{"formula": "PdCuNiSn", "sg": "Pmn21", "xc": "rev-vdW-DF2", "unit-cell volume (8 atoms) [Å³]": 114.9, "volume per atom [Å³]": 14.36}
{"formula": "orthorhombic Al3AgTi2", "sg": "Cmmm", "xc": "PBEsol", "unit cell volume [Å³]": 189.5, "number of formula units Z": 2}
{"formula": "Li2ZnN2", "sg": "P42/nmc", "xc": "r2SCAN", "unit cell volume [Å³]": 104.3, "number of formula units Z": 2}
{"formula": "tetragonal RaBrF", "sg": "P4/nmm", "xc": "r²SCAN+rVV10", "conventional cell volume (6 atoms) [Å³]": 161.8}
{"formula": "O1-TiLiS2", "xc": "PBEsol", "conventional cell volume (Z = 1) [Å³]": 61.02}
{"formula": "rhombohedral NbKSe3", "sg": "R-3", "xc": "r²SCAN+D3(BJ)", "unit cell volume (hexagonal axes, 30 atoms) [Å³]": 840.9}
{"formula": "Cs2AgAlAs2", "sg": "Ibam", "xc": "r²SCAN+rVV10", "conventional cell volume [Å³]": 685.4, "number of atoms in the cell": 24}
{"formula": "Ru3Si", "sg": "Fm-3m", "xc": "MACE-MPA-0 (machine-learned potential)", "unit-cell volume [Å³]": 214.6, "number of atoms in the cell": 16}
{"formula": "orthorhombic NiFe3", "sg": "Immm", "xc": "EAM (force field)", "volume of the unit cell [Å³]": 89.97, "number of atoms in the cell": 8, "volume per atom [Å³]": 11.25}
{"formula": "monoclinic C8H10N4NiO6", "sg": "P2_1/c", "xc": "r²SCAN+rVV10", "unit-cell volume [Å³]": 506.3, "number of atoms in the cell": 58}
{"formula": "orthorhombic ordered Cd0.5Zn0.5S", "sg": "Pmc2_1", "xc": "PBEsol", "conventional cell volume (8 atoms) [Å³]": 174.5, "volume per atom [Å³]": 21.81}
{"formula": "trigonal VTiZrN3", "sg": "P3m1", "xc": "PET-OMat-S (machine-learned potential)", "unit cell volume (Z = 1) [Å³]": 61.14}